Calculated properties

Calculations on Ba3Sr3Ag4Te14 in P63/m with r²SCAN+rVV10 yield a volume of 33.5 Å³ per atom.